DFT results

Crystal, Symmetry, Functional, Result
Na4Li2Co2O5, P42/mnm, HSE06, unit cell volume 351.8 Å³; number of atoms in the cell 26
Ga4P3Sb, P3m1, WC, unit-cell volume 180.2 Å³; number of atoms in the cell 8